DFT results

- rhombohedral Ac<sub>3</sub>LaS<sub>6</sub> (R-3): r2SCAN+rVV10 unit cell volume (hexagonal axes) 1947 Å³, number of atoms in the cell 60